Simulation summary

| crystal | symmetry | functional | result |
|---|---|---|---|
| Sr3GeN3 | R-3 | HSE06 + spin-orbit coupling | undoped Seebeck coefficient at 600 K in the density-of-states scattering model -508 μV/K; undoped Seebeck coefficient at 900 K in the density-of-states scattering model -371 μV/K |
| CdZn3Te4 | P-43m | r2SCAN + spin-orbit coupling | undoped Seebeck coefficient at 900 K in the density-of-states scattering model -738 μV/K |